Task: estimate the Boltzmann equation in PET-MAD, on a structure that the potential relaxed and DFT didn't result for AgInSe2 (No. 122) (temperature: 300).
Answer: average κ_L at 300 K (MLIP, BTE) 0.67 W m⁻¹ K⁻¹, phonon thermal conductivity in the direction of highest conductivity at 300 K from Boltzmann transport calculations with an ML potential 0.68 W m⁻¹ K⁻¹, lattice contribution to the thermal conductivity at 300 K, minimized over direction (Boltzmann equation, ML interatomic potential) 0.66 W m⁻¹ K⁻¹, ratio of largest to smallest principal lattice thermal conductivity at 300 K from the phonon Boltzmann equation with a machine-learnt potential 1.04, directionally averaged lattice thermal conductivity κ_L of the isotopically pure crystal at 300 K from the phonon BTE with an ML potential 0.67 W m⁻¹ K⁻¹ and average fractional linewidth Γ/ω at T = 300 K from the phonon BTE with an ML potential 7.16 %
Experimentally, it has a thermal conductivity of 3 W/(m K) (298 K).